Simulation summary

At the r2SCAN level, tetragonal ScCu$_{2}$ [I4/mmm] shows an a-axis plasma energy of 5.0 eV and a c-axis plasma frequency of 4.2 eV. At the r2SCAN level, rhombohedral Y$_{3}$Ag$_{2}$Al$_{7}$ [R-3m] shows an intraband plasma frequency Ω$_{p}$ of 3.6 eV, a r.m.s. band velocity at the Fermi level of 0.53 ×10⁶ m/s, a total density of states at E$_{F}$ (spin up + spin down) of 0.35 per eV per atom, an electron–phonon mass-enhancement parameter λ of 0.24, a transport electron-phonon coupling constant of 0.26 and a median phonon energy weighted by α_tr²F(ω)/ω of 19 meV. According to r2SCAN, fluorite-type PtGa$_{2}$ has an intraband plasma frequency Ω$_{p}$ of 8.5 eV, a r.m.s. band velocity at the Fermi level of 1.16 ×10⁶ m/s, a ħω_ln of 8.9 meV, an Allen–Dynes root-mean-square phonon frequency ω$_{2}$ of 13 meV, a λ⟨ω²⟩ of 120 meV² and a phonon energy at which the cumulative electron-phonon coupling λ(ω) reaches half its total of 7.4 meV. At the r2SCAN level, rhombohedral Zr$_{5}$C$_{4}$N [R-3m] shows an intraband plasma frequency Ω$_{p}$ of 3.9 eV, a r.m.s. band velocity at the Fermi level of 0.66 ×10⁶ m/s, a total density of states at E$_{F}$ (spin up + spin down) of 0.17 per eV per atom, an electron–phonon mass-enhancement parameter λ of 0.37, a transport electron-phonon coupling constant of 0.41 and a median phonon energy weighted by α_tr²F(ω)/ω of 54 meV. According to r2SCAN, hexagonal TbPdAl [P-62m] has an intraband plasma frequency Ω$_{p}$ of 3.8 eV, a r.m.s. band velocity at the Fermi level of 0.42 ×10⁶ m/s, a total density of states at E$_{F}$ (spin up + spin down) of 0.63 per eV per atom, an electron–phonon mass-enhancement parameter λ of 0.47, a transport electron-phonon coupling constant of 0.49 and a median phonon energy weighted by α_tr²F(ω)/ω of 12 meV. At the r2SCAN level, orthorhombic Sc$_{2}$GeAs [Cmcm] shows an intraband plasma frequency Ω$_{p}$ of 2.9 eV, a r.m.s. band velocity at the Fermi level of 0.45 ×10⁶ m/s, a total density of states at E$_{F}$ (spin up + spin down) of 0.32 per eV per atom, an electron–phonon mass-enhancement parameter λ of 0.27, a transport electron-phonon coupling constant of 0.27 and a median phonon energy weighted by α_tr²F(ω)/ω of 19 meV. At the r2SCAN level, Ho2OsGe2 [C2/m] shows an intraband plasma frequency Ω$_{p}$ of 1.9 eV, a r.m.s. band velocity at the Fermi level of 0.22 ×10⁶ m/s, a total density of states at E$_{F}$ (spin up + spin down) of 0.54 per eV per atom, an electron–phonon mass-enhancement parameter λ of 0.52, a transport electron-phonon coupling constant of 0.51 and a median phonon energy weighted by α_tr²F(ω)/ω of 12 meV. At the r2SCAN level, B20 PdGa shows an intraband plasma frequency Ω$_{p}$ of 4.7 eV, a r.m.s. band velocity at the Fermi level of 0.70 ×10⁶ m/s, a ħω_ln of 14 meV, an Allen–Dynes root-mean-square phonon frequency ω$_{2}$ of 16 meV, a λ⟨ω²⟩ of 73 meV² and a phonon energy at which the cumulative electron-phonon coupling λ(ω) reaches half its total of 14 meV. According to r2SCAN, hexagonal Zr$_{5}$Ge$_{3}$ [P6$_{3}$/mcm] has an a-axis plasma energy of 2.4 eV and a c-axis plasma frequency of 3.5 eV. At the r2SCAN level, tetragonal Sm$_{2}$InGe$_{2}$ [P4/mbm] shows an a-axis plasma energy of 3.2 eV and a c-axis plasma frequency of 4.0 eV. At the r2SCAN level, Ir2ZnAl [P4/mmm] shows an intraband plasma frequency Ω$_{p}$ of 6.9 eV, a r.m.s. band velocity at the Fermi level of 1.07 ×10⁶ m/s, a total density of states at E$_{F}$ (spin up + spin down) of 0.22 per eV per atom, an electron–phonon mass-enhancement parameter λ of 0.12, a transport electron-phonon coupling constant of 0.12 and a median phonon energy weighted by α_tr²F(ω)/ω of 14 meV. At the r2SCAN level, Zr3CuO [Cmcm] shows an intraband plasma frequency Ω$_{p}$ of 3.1 eV, a r.m.s. band velocity at the Fermi level of 0.28 ×10⁶ m/s, a total density of states at E$_{F}$ (spin up + spin down) of 0.74 per eV per atom, an electron–phonon mass-enhancement parameter λ of 0.73, a transport electron-phonon coupling constant of 0.79 and a median phonon energy weighted by α_tr²F(ω)/ω of 14 meV. At the r2SCAN level, Pt [Fm-3m] shows an intraband plasma frequency Ω$_{p}$ of 8.9 eV, a r.m.s. band velocity at the Fermi level of 0.48 ×10⁶ m/s, a total density of states at E$_{F}$ (spin up + spin down) of 2.02 per eV per atom, an electron–phonon mass-enhancement parameter λ of 0.61, a transport electron-phonon coupling constant of 0.67 and a median phonon energy weighted by α_tr²F(ω)/ω of 11 meV. In experiments on it, the plasma energy is 6.6 eV (300 K, infrared Drude fit) and the electron–phonon coupling constant is 0.6 (empirical, from tunnelling, Tc and specific heat). According to r2SCAN, InNbS2 [P-6m2] has an a-axis plasma energy of 3.4 eV and a c-axis plasma frequency of 2.6 eV. According to r2SCAN, rhombohedral Y$_{3}$Pd$_{4}$ [R-3] has an intraband plasma frequency Ω$_{p}$ of 2.9 eV, a r.m.s. band velocity at the Fermi level of 0.43 ×10⁶ m/s, a ħω_ln of 9.0 meV, an Allen–Dynes root-mean-square phonon frequency ω$_{2}$ of 12 meV, a λ⟨ω²⟩ of 32 meV² and a phonon energy at which the cumulative electron-phonon coupling λ(ω) reaches half its total of 9.4 meV. According to r2SCAN, fluorite protactinium dioxide has an intraband plasma frequency Ω$_{p}$ of 3.2 eV, a r.m.s. band velocity at the Fermi level of 0.28 ×10⁶ m/s, a total density of states at E$_{F}$ (spin up + spin down) of 0.63 per eV per atom, an electron–phonon mass-enhancement parameter λ of 0.37, a transport electron-phonon coupling constant of 0.38 and a median phonon energy weighted by α_tr²F(ω)/ω of 44 meV. According to r2SCAN, BaCd2 [Imma] has an a-axis plasma energy of 3.2 eV, a Drude plasma frequency along b of 2.5 eV and a c-axis plasma frequency of 2.7 eV. According to r2SCAN, orthorhombic Sr$_{3}$Mg$_{3}$In$_{8}$ [Immm] has an a-axis plasma energy of 3.7 eV, a Drude plasma frequency along b of 2.9 eV and a c-axis plasma frequency of 4.2 eV. According to r2SCAN, tetragonal ZrAgSn$_{2}$ [P4/nmm] has an a-axis plasma energy of 4.4 eV and a c-axis plasma frequency of 3.4 eV. According to r2SCAN, hexagonal DyCuGe [P6$_{3}$mc] has an intraband plasma frequency Ω$_{p}$ of 2.2 eV, a r.m.s. band velocity at the Fermi level of 0.47 ×10⁶ m/s, a ħω_ln of 13 meV, an Allen–Dynes root-mean-square phonon frequency ω$_{2}$ of 16 meV, a λ⟨ω²⟩ of 34 meV² and a phonon energy at which the cumulative electron-phonon coupling λ(ω) reaches half its total of 14 meV. At the PBEsol + spin-orbit coupling level, tetragonal Ta$_{5}$Mo$_{4}$Mn [P4/mmm] shows an intraband plasma frequency Ω$_{p}$ of 6.6 eV, a r.m.s. band velocity at the Fermi level of 0.74 ×10⁶ m/s, a total density of states at E$_{F}$ (spin up + spin down) of 0.49 per eV per atom, an electron–phonon mass-enhancement parameter λ of 0.22, a transport electron-phonon coupling constant of 0.21 and a median phonon energy weighted by α_tr²F(ω)/ω of 22 meV. According to r2SCAN, Ca2MgPd2 [Immm] has an intraband plasma frequency Ω$_{p}$ of 5.1 eV, a r.m.s. band velocity at the Fermi level of 0.74 ×10⁶ m/s, a ħω_ln of 14 meV, an Allen–Dynes root-mean-square phonon frequency ω$_{2}$ of 18 meV, a λ⟨ω²⟩ of 54 meV² and a phonon energy at which the cumulative electron-phonon coupling λ(ω) reaches half its total of 14 meV. At the r2SCAN level, monoclinic Zr$_{2}$Ni$_{7}$ [C2/m] shows an intraband plasma frequency Ω$_{p}$ of 3.3 eV, a r.m.s. band velocity at the Fermi level of 0.27 ×10⁶ m/s, a total density of states at E$_{F}$ (spin up + spin down) of 0.71 per eV per atom, an electron–phonon mass-enhancement parameter λ of 0.22, a transport electron-phonon coupling constant of 0.23 and a median phonon energy weighted by α_tr²F(ω)/ω of 19 meV.